Simulation summary

Mn2Se3V (No. 11) | r2SCAN+rVV10 | bulk modulus K: 27 GPa
Au8Mg3 (No. 12) | DFT-PBEsol (remark: without LO-TO splitting) | highest optical phonon frequency at Γ: 268 cm⁻¹
La2P2Pd (No. 194) | DFT (r2SCAN) | occupied P 3p band center relative to the Fermi level: -2.55 eV
AsO12P2Y3 (No. 21) | DFT-PBEsol (remark: doubtful: the cell and its end members may not have kept one structure) | mixing energy relative to YPO4 and YAsO4 in the P6222 structure: 1.565 meV per atom